Mg1 S2 Zn1 [P-4m2, tetragonal]
functional: PBEsol, with HSE06's band energies
acoustic-mode share of the resistance to electron transport, to the nearest 5 percent: 5 %
electron transport relaxation time τe: 42 fs
electron mobility along the highest-mobility axis (full matrix elements): 300 cm²/(V s)
magnitude of the Seebeck coefficient at an electron concentration of 10¹⁸ cm⁻³ in that model: 260 μV K⁻¹
DOS effective mass m*d of electrons with HSE06 band energies: 0.24 m₀
electron mobility perpendicular to the c axis in a tetragonal, trigonal or hexagonal crystal: 300 cm²/(V s)